{"compound": "Zr5Ti", "space_group": "P-62m", "method": "r2SCAN", "C11 [GPa]": 150, "C12 [GPa]": 68.4, "C13 [GPa]": 66.9, "C33 [GPa]": 172, "C44 [GPa]": 39.3}